Calculations on Sr2ZrPd3As4 (P-4m2, no. 115) with r2SCAN yield a density of states at the Fermi energy of 0.35 per eV per atom.